Computed values

When Ba₄Mn₃O₇(BO₃) (space group Amm2, orthorhombic) is calculated with r2SCAN+U and HSE06 (remark: signs depend on the cell's orientation), the piezoelectric stress coefficient e15 is -0.19 C/m2, the piezoelectric stress coefficient e24 is 0.94 C/m2, the piezoelectric stress coefficient e31 is -0.26 C/m2, the piezoelectric stress coefficient e32 is -0.01 C/m2 and the piezoelectric stress coefficient e33 is 0.06 C/m2.